{"formula": "SrAlSi", "sg": "P-6m2", "xc": "r2SCAN meta-GGA", "magnetic moment [μB/formula unit]": 0.00}
{"formula": "KAuO2 (potassium aurate(III))", "sg": "Pmmm", "xc": "r²SCAN+rVV10", "total spin moment [μB per formula unit]": 0.00}
{"formula": "URu2Si2", "sg": "I4/mmm", "xc": "r2SCAN meta-GGA", "remark": "not the ground state", "total magnetic moment per formula unit [μB]": 2.32}
{"formula": "CsVF3", "sg": "P6_3/mmc", "xc": "HSE06 hybrid DFT", "total spin moment per formula unit [μB]": 0.00}
{"formula": "CoNiB", "sg": "Fmmm", "xc": "WC", "magnetic moment per formula unit [μB]": 0.00}
{"formula": "NaWSbO6", "sg": "Pc", "xc": "r2SCAN meta-GGA", "total magnetic moment per formula unit [Bohr magnetons]": 0.00}
{"formula": "TiTc2Ge", "sg": "Fm-3m", "xc": "r2SCAN meta-GGA", "total magnetic moment per formula unit [μB]": 0.21}
{"formula": "PbRhF6", "sg": "R-3m", "xc": "AM05", "remark": "doubtful: the smearing may have much effect on the result; another spin order may be lower", "magnetic moment per formula unit [μB]": 0.85}
{"formula": "Cs2DyAg3Te4", "sg": "Pnma", "xc": "r²SCAN+rVV10", "remark": "4f moments left out", "total spin moment [μB per formula unit]": 0.00}
{"formula": "CaY2Ag2O5", "sg": "Immm", "xc": "r2SCAN meta-GGA", "total magnetic moment [μB/formula unit]": 0.00}
{"formula": "β-trisilicon tetranitride", "xc": "r2SCAN meta-GGA", "total spin moment [μB per formula unit]": 0.00}
{"formula": "RbFe2Se3", "sg": "Cmcm", "xc": "r²SCAN+rVV10", "magnetic moment per formula unit [μB]": 0.00}
{"formula": "Rb2Pt3US6", "sg": "Fmmm", "xc": "r2SCAN meta-GGA", "total spin moment per formula unit [μB]": 2.00}
{"formula": "RuCo2Pt5Ni2", "sg": "P2/m", "xc": "optB86b-vdW", "remark": "another spin order may be lower", "magnetic moment [μB/formula unit]": 6.54}
{"formula": "Fe3RuNi8", "sg": "C2/m", "xc": "DFT-LDA", "remark": "another spin order may be lower", "total magnetic moment per formula unit [μB]": 12.60}
{"formula": "Nb3WFe8", "sg": "P3m1", "xc": "r2SCAN meta-GGA", "total magnetization [μB per formula unit]": 18.79}
{"formula": "Ruddlesden-Popper K3Cu2F7", "xc": "r2SCAN meta-GGA", "magnetic moment per formula unit [μB]": 0.00}
{"formula": "VGeSi", "sg": "Pnma", "xc": "DFT (PBE)", "net moment [μB/formula unit]": 0.00}
{"formula": "Ni2NbAl", "sg": "Fm-3m", "xc": "HSE06 hybrid DFT", "magnetic moment per formula unit [μB]": 0.00}
{"formula": "CaMo2O4", "sg": "I4_1/amd", "xc": "r2SCAN meta-GGA", "magnetic moment per formula unit [μB]": 0.00}
{"formula": "Sc6PdAl3", "sg": "P21/m", "xc": "r2SCAN meta-GGA", "total spin moment per formula unit [μB]": 1.35}
{"formula": "CsCu3NiTe3", "sg": "Pmm2", "xc": "r²SCAN+rVV10", "remark": "the magnetic order is undecided", "magnetic moment per formula unit [μB]": 0.41}
{"formula": "Pr2MnCoC2", "sg": "P4_2/mcm", "xc": "r2SCAN meta-GGA", "remark": "4f moments left out", "magnetic moment [μB/formula unit]": 0.00}
{"formula": "Cu2Co3O8", "sg": "C2/m", "xc": "r2SCAN meta-GGA", "total magnetic moment [μB per formula unit]": 5.00}
{"formula": "FeIrP", "sg": "F-43m", "xc": "r2SCAN meta-GGA", "total spin moment [μB/formula unit]": 0.00}
{"formula": "MgNiFeSnSe4", "sg": "Pm", "xc": "r²SCAN+rVV10", "total spin moment [μB per formula unit]": 0.00}
{"formula": "CoPd6PtSi4", "sg": "P-62m", "xc": "r2SCAN meta-GGA", "remark": "the magnetic order is undecided", "total magnetic moment per formula unit [μB]": 0.5}
{"formula": "Ag2BiNi2V3O12", "sg": "I4_1/acd", "xc": "r²SCAN+U", "remark": "the magnetic order is undecided", "total spin moment [μB/formula unit]": 0.00}
{"formula": "rhombohedral GaMo4Se8", "xc": "DFT (PBE)", "total spin moment [μB per formula unit]": 1.00}
{"formula": "SrBiSe2F", "sg": "P4/nmm", "xc": "HSE06+D3", "total magnetization [μB per formula unit]": 0.00}
{"formula": "Nd4Sb3", "sg": "I-43d", "xc": "r²SCAN+rVV10", "remark": "4f moments left out", "net moment per formula unit [μB]": 0.00}
{"formula": "Cs3AuPb4", "sg": "Pmmn", "xc": "r2SCAN meta-GGA", "total magnetic moment per formula unit [μB]": 0.00}